DFT results

r2SCAN gives AgCa2N (R3m, rhombohedral) a cell volume V (hexagonal axes, Z = 3) of 246.4 Å³ and a volume per atom of 20.53 Å³.
PBE gives TiW4CN4 (P3m1, trigonal) a unit cell volume (Z = 1) of 103.2 Å³.
r2SCAN+U gives MoCuO4 (Cmcm, orthorhombic) a unit-cell volume of 306.5 Å³ and a number of atoms in the cell of 24.
LDA gives GaAuO2 (R3m, rhombohedral) a cell volume V (hexagonal axes) of 154.2 Å³ and a number of formula units Z of 3.
EAM (force field) predicts that PtW5 (Cmmm, orthorhombic) (remark: doubtful: it relaxed to a cell whose proportions differ from the given one's by over 8%) has a cell volume of 192.9 Å³ and a number of formula units Z of 2.
PBEsol gives TaThN3 (Pnma, orthorhombic) a unit cell volume of 317.8 Å³ and a number of formula units Z of 4.
r2SCAN predicts that NiCo3SiGe (Pm, monoclinic) has a conventional cell volume of 131.4 Å³, a number of atoms in the cell of 12 and a volume per atom of 10.95 Å³.
PET-MAD-S 1.6 (machine-learned potential) predicts that BiSn3Au6 (Cmc2_1, orthorhombic) has a unit cell volume (Z = 4) of 912.5 Å³ and a volume per atom of 22.81 Å³.
vdW-DF2 predicts that Ag5Sc (P4/mmm, tetragonal) has a unit cell volume of 123.3 Å³ and a number of atoms in the cell of 6.
r2SCAN predicts that ScRbGeBr6 (P312, trigonal) has a conventional cell volume (9 atoms) of 329.9 Å³ and a volume per atom of 36.66 Å³.
r2SCAN+rVV10 gives PdNb2Se4S2 (C2/m, monoclinic) a unit cell volume of 380.9 Å³ and a number of formula units Z of 2.
r2SCAN predicts that CaCuGaAl2 (I4mm) has a cell volume (10 atoms) of 184.5 Å³.
r2SCAN gives SnPbSc2O6 (R3, rhombohedral) a unit-cell volume (hexagonal axes) of 391.6 Å³, a number of formula units Z of 3 and a volume per atom of 13.05 Å³.
r2SCAN gives GaPdLi (P-62m, hexagonal) a volume of the conventional unit cell of 126.7 Å³ and a number of formula units Z of 3.
r2SCAN predicts that VCu2RbS4 (Ama2, orthorhombic) has a unit-cell volume of 734.4 Å³, a number of atoms in the cell of 32 and a volume per atom of 22.95 Å³.
optB88-vdW predicts that ordered Ga0.5Al0.5Sb (R3m, rhombohedral) has a cell volume (hexagonal axes, 24 atoms) of 718.9 Å³ and a volume per atom of 29.96 Å³.
r2SCAN+rVV10 predicts that As2Se5 (Fdd2, orthorhombic) has a volume of the conventional unit cell of 1714 Å³ and a number of formula units Z of 8.
r2SCAN+rVV10 predicts that RhBa3N3 (P6_3/m, hexagonal) has a unit cell volume (Z = 2) of 311.5 Å³.
r2SCAN predicts that Ga2InCa8 (Immm, orthorhombic) has a unit cell volume of 679.8 Å³, a number of atoms in the cell of 22 and a volume per atom of 30.90 Å³.
r2SCAN predicts that HfPr3As2F7 (R3m, rhombohedral) has a unit cell volume (hexagonal axes) of 627.5 Å³ and a number of formula units Z of 3.
PBEsol predicts that W5Nb4 (C2/m, monoclinic) has a cell volume (Z = 2) of 294.9 Å³.
r2SCAN predicts that BaCdO2 (Pnma) has a volume of the conventional unit cell of 270.7 Å³, a number of formula units Z of 4 and a volume per atom of 16.92 Å³.
r2SCAN+rVV10 gives Sc3I5Br (P3m1, trigonal) a conventional cell volume (9 atoms) of 289.4 Å³.
LDA gives LiCl (I4/mmm, tetragonal) a conventional cell volume of 148.3 Å³ and a number of atoms in the cell of 8.
r2SCAN+rVV10 predicts that Hg4Te3S (Pmn21) has a unit cell volume of 516.0 Å³ and a number of formula units Z of 2.
PW91 predicts that MgNa (Pmmn, orthorhombic) has a volume of the conventional unit cell (Z = 2) of 111.8 Å³.
LDA predicts that Pt2SSeTe2 (R3m, rhombohedral) has a unit cell volume (hexagonal axes) of 378.7 Å³, a number of formula units Z of 3 and a volume per atom of 21.04 Å³.
r2SCAN gives Mn2Ga3 (I4/mmm) a cell volume (Z = 2) of 145.4 Å³.
r2SCAN gives Cu2SiO3 (Cmc2_1, orthorhombic) a volume of the unit cell (24 atoms) of 322.6 Å³.
PBEsol gives In2MnMo3C2 (P3m1, trigonal) a conventional cell volume (Z = 1) of 110.3 Å³.
r2SCAN predicts that GaMn3Li2O8 (R-3m, rhombohedral) has a unit cell volume (hexagonal axes) of 403.8 Å³, a number of formula units Z of 3 and a volume per atom of 9.614 Å³.
r2SCAN+rVV10 predicts that CsNaSr2Ru6As6 (P4mm) has a unit cell volume of 343.0 Å³ and a number of formula units Z of 1.